Calculated properties

We ran r2SCAN on Hf3 Sc1 (space group Imm2, orthorhombic) and found that its 450 nm reflectance is 53 %, its 550 nm reflectance is 57 %, its 633 nm reflectance is 49 % and its 650 nm reflectance is 49 %. We ran r2SCAN on C2 Ga2 Ta1 V3 (space group P3m1, trigonal) and found that its 450 nm reflectance is 51 %, its 550 nm reflectance is 48 %, its 633 nm reflectance is 49 % and its 650 nm reflectance is 49 %. When Mo6 Nb1 V1 (space group Amm2, orthorhombic) is calculated with r2SCAN, the 450 nm reflectance is 59 %, the 550 nm reflectance is 60 %, the 633 nm reflectance is 60 % and the 650 nm reflectance is 60 %. When Nb1 Ni6 W1 (space group Pmm2, orthorhombic) is calculated with r2SCAN, the 450 nm reflectance is 62 %, the 550 nm reflectance is 60 %, the 633 nm reflectance is 60 % and the 650 nm reflectance is 60 %. When Ni1 Sc3 Zn8 (space group R3m, rhombohedral) is calculated with r2SCAN, the 450 nm reflectance is 55 %, the 550 nm reflectance is 55 %, the 633 nm reflectance is 62 % and the 650 nm reflectance is 63 %. We ran r2SCAN on Zr3ZnN (space group Pm-3m) and found that its 450 nm reflectance is 58 %, its 550 nm reflectance is 50 %, its 633 nm reflectance is 52 % and its 650 nm reflectance is 50 %. When Mg3 Pd12 W1 (space group P4/mmm, tetragonal) is calculated with r2SCAN, the 450 nm reflectance is 58 %, the 550 nm reflectance is 58 %, the 633 nm reflectance is 64 % and the 650 nm reflectance is 65 %. When Ga1 Sn1 Sr1 (space group P63/mmc, hexagonal) is calculated with r2SCAN, the 450 nm reflectance is 54 %, the 550 nm reflectance is 56 %, the 633 nm reflectance is 53 % and the 650 nm reflectance is 54 %. We ran r2SCAN on In1 Pd4 Pt1 (space group Cmmm, orthorhombic) and found that its 450 nm reflectance is 58 %, its 550 nm reflectance is 63 %, its 633 nm reflectance is 67 % and its 650 nm reflectance is 67 %. When Sc4Ag3Zn (space group P4/mmm) is calculated with r2SCAN, the 450 nm reflectance is 41 %, the 550 nm reflectance is 36 %, the 633 nm reflectance is 46 % and the 650 nm reflectance is 48 %. We ran r2SCAN on Pt1 Si1 (space group P63/mmc, hexagonal) and found that its 450 nm reflectance is 51 %, its 550 nm reflectance is 50 %, its 633 nm reflectance is 46 % and its 650 nm reflectance is 48 %. When Tb3Os (space group Pnma) is calculated with r2SCAN, the 450 nm reflectance is 54 %, the 550 nm reflectance is 53 %, the 633 nm reflectance is 52 % and the 650 nm reflectance is 52 %. We ran r2SCAN on Ag5 Al1 La6 (space group Cmmm, orthorhombic) and found that its 450 nm reflectance is 50 %, its 550 nm reflectance is 52 %, its 633 nm reflectance is 57 % and its 650 nm reflectance is 58 %. When Co1 Ge1 La3 (space group P21/m, monoclinic) is calculated with r2SCAN, the 450 nm reflectance is 52 %, the 550 nm reflectance is 52 %, the 633 nm reflectance is 51 % and the 650 nm reflectance is 51 %. When Ni9 Sc2 W1 (space group P4/mmm, tetragonal) is calculated with r2SCAN, the 450 nm reflectance is 62 %, the 550 nm reflectance is 64 %, the 633 nm reflectance is 61 % and the 650 nm reflectance is 61 %. When C1 Sc2 Sn1 Y1 (space group P4/mmm, tetragonal) is calculated with r2SCAN, the 450 nm reflectance is 41 %, the 550 nm reflectance is 44 %, the 633 nm reflectance is 46 % and the 650 nm reflectance is 46 %. When Eu1 S2 Tl1 (space group R-3m, rhombohedral) is calculated with r2SCAN+rVV10, the 450 nm reflectance is 20 %, the 550 nm reflectance is 14 %, the 633 nm reflectance is 13 % and the 650 nm reflectance is 12 %. When Ca1 Hf1 Sb2 (space group R3m, rhombohedral) is calculated with r2SCAN+rVV10, the 450 nm reflectance is 38 %, the 550 nm reflectance is 35 %, the 633 nm reflectance is 35 % and the 650 nm reflectance is 37 %. We ran r2SCAN on Au4 Ca3 In4 (space group Immm, orthorhombic) and found that its 450 nm reflectance is 55 %, its 550 nm reflectance is 54 %, its 633 nm reflectance is 56 % and its 650 nm reflectance is 57 %. We ran r2SCAN on Co2 Mn1 V1 (space group P4/mmm, tetragonal) and found that its 450 nm reflectance is 61 %, its 550 nm reflectance is 61 %, its 633 nm reflectance is 61 % and its 650 nm reflectance is 61 %. We ran r2SCAN on Mn1 Ni6 Zr1 (space group P4/mmm, tetragonal) and found that its 450 nm reflectance is 59 %, its 550 nm reflectance is 62 %, its 633 nm reflectance is 61 % and its 650 nm reflectance is 60 %. We ran r2SCAN on Ge3 Ir1 Sr3 (space group Cmcm, orthorhombic) and found that its 450 nm reflectance is 41 %, its 550 nm reflectance is 45 %, its 633 nm reflectance is 45 % and its 650 nm reflectance is 44 %. When Cu2 Ni1 Ta1 (space group Pmmn, orthorhombic) is calculated with r2SCAN, the 450 nm reflectance is 52 %, the 550 nm reflectance is 54 %, the 633 nm reflectance is 53 % and the 650 nm reflectance is 54 %. When As2 Rh3 Sr2 (space group C2/m, monoclinic) is calculated with r2SCAN, the 450 nm reflectance is 43 %, the 550 nm reflectance is 45 %, the 633 nm reflectance is 48 % and the 650 nm reflectance is 49 %.